Simulation summary

* LiMnVCl6 (space group Pnn2): r2SCAN+U unit-cell volume (Z = 2) 382.7 Å³
* Cu2CdSnO4 (space group P-3m1): PBE+D3(BJ) conventional cell volume 103.3 Å³, number of atoms in the cell 8, volume per atom 12.92 Å³
* tetragonal Zn2PdTa (space group P4/mmm): PBEsol cell volume V 58.40 Å³, number of atoms in the cell 4
* trigonal AlCr7VTa3 (space group P3m1): r2SCAN volume of the unit cell 162.8 Å³, number of formula units Z 1